Computed values

When PdNiSi in P4/nmm is calculated with DFT (LDA), the unit-cell volume is 72.87 Å³ and the number of atoms in the cell is 6. When NiW2O6 in P42/mnm is calculated with DFT (r2SCAN), the unit-cell volume is 192.2 Å³ and the number of formula units Z is 2. When Fe8Zn3CoO16 in P-4m2 is calculated with PBE+U, the unit-cell volume is 311.1 Å³ and the number of formula units Z is 1. We ran SOGGA on TiPdGe in Pnma and found that its unit-cell volume (Z = 4) is 180.5 Å³ and its volume per atom is 15.04 Å³.